First-principles data

Pd2SbTb5 (001) surface (space group I4/mcm, tetragonal) | r2SCAN (remark: on the Sb side of (001), with the saddle 0.76 eV below the gas) | barrier to splitting gaseous H2S in r2SCAN: 0.00 eV